Calculated properties

V₂SrO₄ in I4₁/amd, no. 141 by a test of r2SCAN+U's magnetic order (no splitting calculated) (remark: not an altermagnet) => HSE06-calculated average altermagnetic (AM) splitting of opposite-spin bands 0.000 eV
CuAgF₄ in P2₁, no. 4 by HSE06 hybrid DFT => HSE06-calculated average altermagnetic (AM) splitting of opposite-spin bands 0.051 eV